Calculated properties

We ran r2SCAN on As8P8Te4 [P-1] (no spin) and found that its density is 3.77 g/cm³ and its cohesive energy is 2.93 eV/atom.
When SrPdGe3 [I4mm, #107] is calculated with r2SCAN, the computed band gap is 0.0 eV. In experiments on it, the band gap is 0 eV (BaNiSn3 type, a metal, no gap).